Computed values

At the SevenNet-0 (machine-learned potential) level, HfSn2GeO8 (space group Cm, No. 8) shows a conventional cell volume (Z = 2) of 321.7 Å³.

At the HSE06 level, intermetallic TaRu3 (space group P6_3/mmc, No. 194) shows a unit cell volume (8 atoms) of 114.6 Å³.